Computed values

compound, space group, functional, remark, E_form [eV per atom]
trigonal LiTbCu2P2, P-3m1, r²SCAN, -, -0.92
monoclinic Hg7CdZn24Se32, Cm, HSEsol, -, -0.73
orthorhombic TiW5PtAl, Pmm2, r²SCAN+SOC, -, -0.12
hexagonal CaNi5, P6/mmm, GGA-PBEsol, -, -0.09
Ba2CaRuO6, I4/m, MACE-MPA-0 (machine-learned potential), not the ground state, -2.32
Ni3(BO3)2 kotoite, -, r²SCAN+U, -, -1.90
rhombohedral Ca2SbI, R-3m, PET-OMAD-S (machine-learned potential), -, -1.33
Zn4Si8O17(BO3)2, C2, r²SCAN, -, -2.64